GaIn₃Te₂S₂ in P3m1; rev-vdW-DF2; unit cell volume: 240.5 Å³; number of formula units Z: 1; volume per atom: 30.07 Å³
B1 indium nitride; rVV10; unit cell volume: 106.1 Å³; number of atoms in the cell: 8
SnMnCs₂Te₄ in Fddd; r²SCAN+rVV10; unit cell volume (64 atoms): 2626 Å³
TaW5Re in Fmm2; DFT-PBEsol; unit cell volume (28 atoms): 441.5 Å³
NiRhSi₃Ge in Cm; PET-OMat-S (machine-learned potential); unit cell volume: 178.7 Å³; number of atoms in the cell: 12
TlAgGeF₆ in P312; r²SCAN+SOC; unit cell volume: 160.2 Å³; number of formula units Z: 1
Pt2PdGa in P4/mmm; DFT (r2SCAN); unit cell volume (Z = 1): 59.28 Å³
GaW in C2/m; DFT (r2SCAN); unit cell volume (160 atoms): 2790 Å³